DFT results

DFT-PBE run on AgAlSi2S6 (P-4n2) finished: unit cell volume = 489.6 Å³, number of formula units Z = 2
r2SCAN+D3(BJ)+SOC run on hexagonal AlBNAs (P6̄m2) finished: volume of the unit cell (4 atoms) = 62.53 Å³
DFT-r2SCAN run on KAgF2 (Pmma) finished: unit cell volume = 130.3 Å³, number of formula units Z = 2, volume per atom = 16.29 Å³
DFT-r2SCAN run on cubic TiRhNi₄ intermetallic (F4̄3m) finished: unit-cell volume = 282.3 Å³, number of atoms in the cell = 24
AM05 run on orthorhombic bismuth titanium aluminum oxide Bi₂TiAlO₆ (Amm2) finished: volume of the conventional unit cell (Z = 2) = 233.4 Å³
DFT-r2SCAN run on LBO (lithium triborate) finished: unit cell volume = 319.3 Å³, number of formula units Z = 4
SevenNet-l3i5+D3(BJ) (machine-learned potential) run on M'-type yttrium tantalate finished: cell volume V (Z = 2) = 148.8 Å³
DFT-r2SCAN run on cubic MgTiPtPd intermetallic (F4̄3m) finished: volume of the unit cell = 249.2 Å³, number of formula units Z = 4, volume per atom = 15.57 Å³
optB88-vdW run on WSSe (R3m) finished: volume of the unit cell (hexagonal axes) = 179.1 Å³, number of atoms in the cell = 9
PET-OMAD-S (machine-learned potential) run on orthorhombic BiAsSe (Pnma) finished: unit cell volume (12 atoms) = 302.5 Å³, volume per atom = 25.21 Å³
DFT-r2SCAN run on CrRu4Al3 (P4/mmm) finished: unit-cell volume = 105.6 Å³, number of atoms in the cell = 8
DFT-PBEsol run on B3N2P (I-4m2) finished: volume of the conventional unit cell (Z = 2) = 91.18 Å³, volume per atom = 7.598 Å³
GFN1-xTB (tight binding) run on silicon clathrate VIII finished: unit cell volume = 1112 Å³, number of atoms in the cell = 46
DFT-r2SCAN run on Rb3CuPd2F9 (C2/m) finished: unit-cell volume (Z = 2) = 455.4 Å³
DFT-r2SCAN run on tetragonal silver titanium sulfide Ag₄TiS₄ (I4̄2m) finished: cell volume V (18 atoms) = 391.5 Å³
DFT-r2SCAN run on orthorhombic thallium hafnium oxide Tl₂HfO₃ (Cmcm) finished: unit cell volume = 448.6 Å³, number of formula units Z = 4